Y3Te4 in R3m by r2SCAN, for the best-conducting or the mean polarisation => photon energy at which transitions between bands give an ε2 of 1 for the best-conducting or the mean polarisation 0.69 eV